Calculated properties

SG4 gives orthorhombic BaPt₂Cu₂Au (Cccm) a cell volume V (24 atoms) of 439.0 Å³.